Computed values

## actinium manganese gallium oxide (Ac₃MnGa₂O₉) [C2/m, no. 12]
r2SCAN+U results
hole mass (at 18° from a): 0.50 m_e
hole mass (at 18° from the normal to the ab plane): 1.9 m_e
hole mass (along b): 2.3 m_e

## chromium tin telluride (CrSnTe₃) [P2₁/m, no. 11]
r2SCAN+rVV10 results
bulk modulus: 33 GPa

## intermetallic La₇Pt₅ [C2/m, no. 12]
r²SCAN results
bulk modulus: 58 GPa

## lanthanum copper tin sulfide (LaCuSnS₃) [P2₁/m, no. 11]
HSE06 results
computed least direct gap: 1.55 eV
computed band gap with spin-orbit coupling: 1.53 eV
computed least direct gap with spin-orbit coupling: 1.53 eV